DFT-PBE run on Fe6ZrSi6 (P6/mmm) (remark: doubtful) finished: conventional cell volume (Z = 1) = 162.0 Å³, volume per atom = 12.46 Å³
r²SCAN+rVV10 run on CuGe3SbTe (P3m1) finished: conventional cell volume (Z = 1) = 152.6 Å³, volume per atom = 25.43 Å³
DFT-PBEsol run on PdZn3 (I4/mmm) finished: conventional cell volume = 218.5 Å³, number of atoms in the cell = 16
DFT (LDA) run on RuO2 (P42/mnm) finished: conventional cell volume (Z = 2) = 60.52 Å³, volume per atom = 10.09 Å³
GFN1-xTB (tight binding) run on Al6GaAs5P2 (R3m) finished: conventional cell volume (hexagonal axes, Z = 3) = 914.8 Å³
MACE-MPA-0 (machine-learned potential) run on LaIr2B2C (I4/mmm) finished: conventional cell volume (Z = 2) = 159.0 Å³
r²SCAN+D3(BJ) run on bismuth tellurobromide (P21/m) finished: conventional cell volume (Z = 2) = 216.4 Å³
DFT-r2SCAN run on NiAu3In (I4mm) finished: conventional cell volume = 169.1 Å³, number of atoms in the cell = 10
AM05 run on KCo2Zn9 (P6/mmm) finished: conventional cell volume (Z = 1) = 196.0 Å³
DFT-HSE06 run on SiSeS (I212121) finished: conventional cell volume = 295.7 Å³, number of atoms in the cell = 12, volume per atom = 24.64 Å³
rev-vdW-DF2 run on NbMoTe4 (P-6m2) finished: conventional cell volume (Z = 1) = 155.2 Å³, volume per atom = 25.87 Å³
DFT-PBEsol run on cubic perovskite cesium cadmium fluoride finished: conventional cell volume = 89.38 Å³, number of formula units Z = 1
r²SCAN+rVV10 run on SnIn4S4 (Pa-3) finished: conventional cell volume = 1914 Å³, number of formula units Z = 8, volume per atom = 26.59 Å³
GFN1-xTB (tight binding) run on In2GaBN4 (Cm) finished: conventional cell volume = 209.3 Å³, number of atoms in the cell = 16
PET-OMat-S (machine-learned potential) run on LuCaS2 (R-3m) finished: conventional cell volume (hexagonal axes) = 252.6 Å³, number of atoms in the cell = 12, volume per atom = 21.05 Å³
DFT-PBE run on CuAg3Cl4 (R-3m) finished: conventional cell volume (hexagonal axes) = 496.7 Å³, number of atoms in the cell = 24
GFN1-xTB (tight binding) run on Zr2Se (Cmcm) (remark: doubtful: it relaxed to a cell whose proportions differ from the given one's by over 8%) finished: conventional cell volume (Z = 4) = 321.6 Å³
DFT-PBE run on Pr4O4Se3 (Amm2) finished: conventional cell volume = 459.8 Å³, number of atoms in the cell = 22
rSCAN run on ordered Sn0.25Ge0.25Si0.5O2 (Immm) finished: conventional cell volume (24 atoms) = 220.9 Å³
DFT-PBEsol run on AlCuCo (P4/nmm) finished: conventional cell volume = 70.15 Å³, number of atoms in the cell = 6
DFT-r2SCAN run on zinc thiogallate (I-42m) finished: conventional cell volume (Z = 2) = 291.2 Å³, volume per atom = 20.80 Å³
DFT-HSE06 run on potassium magnesium hydride (Pm-3m) finished: conventional cell volume = 64.00 Å³, number of formula units Z = 1, volume per atom = 12.80 Å³
DFT-r2SCAN run on GeCu2O4 (C2/c) finished: conventional cell volume (28 atoms) = 302.2 Å³
DFT-r2SCAN run on PdSnSe2 (Pmn21) finished: conventional cell volume = 176.4 Å³, number of formula units Z = 2, volume per atom = 22.05 Å³